Sc4RuAg3 intermetallic (P4/mmm, no. 123); r2SCAN+rVV10; volume of the unit cell: 149.8 Å³; number of atoms in the cell: 8